(11-20) rhombohedral MgTi4Co5 surface [R-3m] | r2SCAN meta-GGA | surface formation energy 2.27 J/m^2
(110) tetragonal Sr8As5Br surface [I-4], another cut | r²SCAN+rVV10 (remark: may be polar) | surface formation energy 0.77 J/m^2
Zr6MnBi2 [P-62m], (11-20) surface | r²SCAN+rVV10 | surface formation energy 1.54 J/m^2
TiSi2C3 [P3m1], (11-20) surface, 4.7 Å film | r2SCAN meta-GGA | surface formation energy 2.56 J/m^2
(001) orthorhombic Zr5Ir3Au7 surface [Imm2] | r2SCAN meta-GGA | surface formation energy 1.61 J/m^2
(100) monoclinic MgZn5O6 surface [C2/m], 19.1 Å film | r2SCAN meta-GGA | surface formation energy 0.87 J/m^2
Sc3ZrO [P4/mmm], (001) surface | r2SCAN meta-GGA | surface formation energy 1.19 J/m^2
(104) triclinic Ca3Zr5O13 surface [P-1] | r2SCAN meta-GGA | surface formation energy 0.97 J/m^2